Calculated properties

Q: What does r2SCAN+D3(BJ) give for monoclinic C$_{10}$H$_{10}$Cl$_{4}$N$_{2}$Pt in C2/m (under 3 GPa pressure)?
A: The first-shell C bond distance (max.) is 1.462 Å and the change in cell volume is -10.31 %.

Task: estimate the r2SCAN+D3(BJ) result for triclinic C$_{16}$H$_{15}$ in P$\bar{1}$ (under 0.5 GPa pressure).
Answer: first-shell C bond distance (max.) 1.496 Å and change in cell volume -3.965 %